## ZrZnBi₂ in P6mm, hexagonal
r2SCAN+rVV10 results
magnetic moment: 0.00 μB per formula unit

## PdCu₃Zn₂ in P4/mmm, tetragonal
r2SCAN meta-GGA results
net moment m per formula unit: 0.00 μB

## ScMgPt₂ in Fm3̄m, cubic
r2SCAN meta-GGA results
magnetic moment: 0.00 μB per formula unit

## BiSb₃Te₆ in R3̄m, rhombohedral
r2SCAN+D4 results
magnetic moment: 0.00 μB/formula unit

## MnPtNi2 in P4/mmm
DFT-LDA results
magnetic moment per formula unit: 3.88 μB

## Cd4PI5 in Pmm2
r2SCAN+rVV10 results
net moment: 0.00 μB/formula unit

## Ru₃Cu₂Ag in P3m1, trigonal
MGGAC results
remark: another spin order may be lower
magnetic moment: 2.02 μB per formula unit

## Ta₁₉Nb₄Pb₂ in I4/m, tetragonal
r2SCAN meta-GGA results
net moment m per formula unit: 0.00 μB